Compound; Space group; System; Method; Calculated smallest direct gap [eV]; observed
BiInO4; P2/c, monoclinic; -; r2SCAN; 0.246; -
SnAg2S2Te; Cmc2_1, orthorhombic; +0.5% uniaxial strain along [100]; TASK; 1.070; -
C50H56F4N4S2; P-1, triclinic; -; r2SCAN+D3(BJ); 0.449; -
diamond (C); -; (1 1 1) surface plane, 8.2 Å film, hydrogen-capped; HSE06; 3.567; bulk C (diamond, Fd-3m): smallest direct gap 7.3 eV
MgB2GeN4; I-42m, tetragonal; +2.4% uniaxial strain along [100], other dimensions held; r2SCAN; 3.588; -
greenockite (CdS); -; -2% uniaxial strain along [11-20]; HSE06; 1.934; unstrained CdS (wurtzite, P63mc): band gap 2.42 eV (at Γ)
4H-SiC; -; at 15 GPa; mBJ; 4.389; SiC (cubic, F-43m) at ambient pressure: smallest direct gap 6.0 eV (300 K)
high-temperature hexagonal Al2BaO4; -; +1.2% uniaxial strain along [0001]; PBEsol; 4.135; unstrained Al2BaO4 (P63): band gap 5.8 eV (approximate)
ferroelectric LiNbO3; R3c; +1% biaxial strain in the (11-20) plane, other dimensions held; DD-r2SCANH; 5.849; unstrained LiNbO3 (R3c): smallest direct gap 4.0 eV (single crystal, 298 K, direct transition)
CdCaBaAs2; Cmc2_1, orthorhombic; -; M11; 5.570; -
AlSc2InN4; P2/m; -; GW (G₀W₀@PBE); 2.719; -
InSiTe3; -; sheet; evGW0@r2SCAN; 2.130; -